Computed values

ScAuAg (space group #123) | r²SCAN | cell volume 110.3 Å³ | number of formula units Z 2
HfTa2V6 (space group #74) | GGA-PBE | unit-cell volume 558.4 Å³ | number of atoms in the cell 36
Nb2W3 (space group #69) | r²SCAN | volume of the conventional unit cell 331.8 Å³ | number of formula units Z 4
ScBiTe3 (space group #160) | rVV10 | volume of the conventional unit cell (hexagonal axes, 15 atoms) 498.0 Å³